{"compound": "melt-quenched amorphous Si₃N₄", "system": "C_Si, site-averaged", "method": "hybrid DFT (HSE06)", "remark": "this method missed its lab check in oxides; a learned potential made the glass", "vertical charge transition level above the VBM, charge -1 to 0 [eV]": 1.58, "-1 → 0 charge transition level below the conduction band bottom, atoms fixed in the relaxed structure of charge state -1 [eV]": 2.65}
{"compound": "melt-quenched amorphous aluminum-magnesium-oxygen (28.6 at.% Al, 14.3 at.% Mg and 57.1 at.% O)", "system": "Te_Al, site-averaged", "method": "hybrid DFT (HSE06)", "remark": "this method missed its lab check; a learned potential made the glass", "vertical charge transition level above the VBM, charge +3 to +2 [eV]": 3.61, "+3 → +2 charge transition level below the conduction band bottom, atoms fixed in the relaxed structure of charge state +3 [eV]": 1.57, "vertical charge transition level above the VBM, charge +2 to +1 [eV]": 2.70, "+2 → +1 charge transition level below the conduction band bottom, atoms fixed in the relaxed structure of charge state +2 [eV]": 2.48, "vertical charge transition level above the VBM, charge 0 to +1 [eV]": 1.56, "0 → +1 charge transition level below the conduction band bottom, atoms fixed in the relaxed structure of charge state 0 [eV]": 3.61}
{"compound": "melt-quenched amorphous zirconium-aluminum-oxygen (18.2 at.% Zr, 18.2 at.% Al and 63.6 at.% O)", "system": "Si_Al, site-averaged", "method": "hybrid DFT (HSE06)", "remark": "this method missed its lab check; a learned potential made the glass; only 3 of 6 sites gave a value", "vertical charge transition level above the VBM, charge -1 to 0 [eV]": 1.70, "-1 → 0 charge transition level below the conduction band bottom, atoms fixed in the relaxed structure of charge state -1 [eV]": 3.65}
{"compound": "melt-quenched amorphous lanthanum-oxygen (40 at.% La and 60 at.% O)", "system": "Lu_La, site-averaged", "method": "hybrid DFT (HSE06)", "remark": "this method missed its lab check; a learned potential made the glass", "vertical charge transition level above the VBM, charge +1 to 0 [eV]": 1.99, "+1 → 0 charge transition level below the conduction band bottom, atoms fixed in the relaxed structure of charge state +1 [eV]": 2.82}